Computed values

Within LDA (VWN), CsNa2As (R-3m) (remark: doubtful: it includes the strain energy of another functional's geometry) is found to have a ΔE (vs. Pmmn phase) of 28.65 meV atom⁻¹.